Simulation summary

* Ti4Rh5Pt4 [I4/m, no. 87]: DFT (r2SCAN) unit cell volume 380.6 Å³, number of formula units Z 2
* TaMn5 [Cmmm, no. 65]: DFT (r2SCAN) (remark: doubtful) unit cell volume (Z = 2) 158.1 Å³
* rutile IrO2: optB88-vdW volume of the unit cell (Z = 2) 64.87 Å³
* antiperovskite Sr3SnO: hybrid DFT (HSE06) cell volume V 136.7 Å³, number of formula units Z 1
* As2Te2Se [R-3m]: vdW-DF3-opt2 cell volume (hexagonal axes, 15 atoms) 397.5 Å³
* Sc11Ga20MoO48 [P1, no. 1]: DFT (r2SCAN) unit cell volume (80 atoms) 856.8 Å³
* Y2Ti2O5S2 [I4/mmm, no. 139]: PET-OMAD-S (machine-learned potential) cell volume V 319.3 Å³, number of formula units Z 2, volume per atom 14.51 Å³
* Ca2GaBiSb [Pmmn, no. 59]: r2SCAN+rVV10 cell volume V (10 atoms) 284.6 Å³
* Ba3CdO4 [Pm-3m, no. 221]: MACE-MPA-0 (machine-learned potential) unit cell volume 160.5 Å³, number of formula units Z 1, volume per atom 20.06 Å³
* Rb2TaNbO6 [Pm]: DFT-PBEsol unit cell volume 132.5 Å³, number of formula units Z 1
* V3NiCo4Si4 [Pm, no. 6]: PET-OMat-S (machine-learned potential) cell volume (12 atoms) 142.9 Å³
* CrB [Cmcm]: DFT (r2SCAN) volume of the unit cell (8 atoms) 65.67 Å³